Simulation summary

1. Sm2(SeO3)3 in P-1: r2SCAN meta-GGA stiffness matrix element C24 -18.8 GPa, stiffness matrix element C25 1.3 GPa, stiffness matrix element C26 -5.4 GPa, stiffness matrix element C34 0.2 GPa, stiffness matrix element C35 3.7 GPa, stiffness matrix element C36 -1.7 GPa
2. Bi2O3 in No. 60: r2SCAN+rVV10 (remark: elastically unstable) stiffness matrix element C11 39.3 GPa, stiffness matrix element C12 31.1 GPa, stiffness matrix element C13 40.0 GPa, stiffness matrix element C22 102 GPa, stiffness matrix element C23 56.4 GPa, stiffness matrix element C33 98.3 GPa
3. Pt5Al in No. 65: r2SCAN meta-GGA stiffness matrix element C11 322 GPa, stiffness matrix element C12 218 GPa, stiffness matrix element C13 223 GPa, stiffness matrix element C22 334 GPa, stiffness matrix element C23 204 GPa, stiffness matrix element C33 332 GPa
4. Cu3Si in No. 12: r2SCAN meta-GGA stiffness matrix element C46 14.1 GPa
5. BaHfF6 in No. 67: r2SCAN meta-GGA stiffness matrix element C44 59.8 GPa, stiffness matrix element C55 21.9 GPa, stiffness matrix element C66 19.1 GPa
6. TaRu2Rh in No. 123: r2SCAN meta-GGA stiffness matrix element C11 418 GPa, stiffness matrix element C12 237 GPa, stiffness matrix element C13 235 GPa, stiffness matrix element C33 412 GPa, stiffness matrix element C44 209 GPa, stiffness matrix element C66 192 GPa
7. TiTa2Ir3 in No. 65: r2SCAN meta-GGA stiffness matrix element C44 116 GPa, stiffness matrix element C55 115 GPa, stiffness matrix element C66 152 GPa
8. TbRuSi in No. 62: r2SCAN meta-GGA stiffness matrix element C44 69.5 GPa, stiffness matrix element C55 46.7 GPa, stiffness matrix element C66 85.5 GPa